{"formula": "Co3FeTi2", "sg": "R-3m", "xc": "r2SCAN", "net magnetic moment [μB per formula unit]": 4.66}
{"formula": "Ba4In3Sn", "sg": "Pmm2", "xc": "r2SCAN", "net magnetic moment [μB per formula unit]": 0.63}
{"formula": "ITe4Y5", "sg": "I4/m", "xc": "r2SCAN+rVV10", "net magnetic moment [μB per formula unit]": 0.00}
{"formula": "KO6PuTi", "sg": "P-31c", "xc": "r2SCAN+U", "net magnetic moment [μB per formula unit]": 1.00}
{"formula": "F2Ga5O8Tl", "sg": "C2/m", "xc": "rev-vdW-DF2", "net magnetic moment [μB per formula unit]": 0.00}
{"formula": "AlGdSi", "sg": "I4_1md", "xc": "PBE", "net magnetic moment [μB per formula unit]": 0.00}
{"formula": "Cl4CuRb2", "sg": "Cmce", "xc": "MS2", "net magnetic moment [μB per formula unit]": 1.00}
{"formula": "Nb2O5V", "sg": "Cmcm", "xc": "r2SCAN+U", "net magnetic moment [μB per formula unit]": 5.00}
{"formula": "Ti2Cu5In", "sg": "P4/mmm", "xc": "r2SCAN", "net magnetic moment [μB per formula unit]": 1.90}
{"formula": "CrRh4CuIn2", "sg": "P4/mmm", "xc": "r2SCAN", "net magnetic moment [μB per formula unit]": 0.00}
{"formula": "Br6KMn", "sg": "R-3", "xc": "r2SCAN+SOC", "remark": "another spin order may be lower", "net magnetic moment [μB per formula unit]": 2.84}
{"formula": "AlAsFeN", "sg": "P3m1", "xc": "PBE", "remark": "not the ground state", "net magnetic moment [μB per formula unit]": 3.67}